Q: What does DFT (r2SCAN) give for Cs4PbO4 (space group Cmcm) (remark: the crystal is unstable)?
A: The energy required to liberate one O₂ molecule is 1.70 eV per molecule.

Q: What does r2SCAN+U give for RbLiCrO4 (space group P31c)?
A: The energy required to liberate one O₂ molecule is 2.39 eV per molecule and the mass loss as O₂ in the first decomposition step is 3.8 %.

Q: What does DFT (r2SCAN) give for copper(II) phosphate (space group P1̄, #2)?
A: The energy required to liberate one O₂ molecule is 3.51 eV per molecule and the mass loss as O₂ in the first decomposition step is 4.2 %.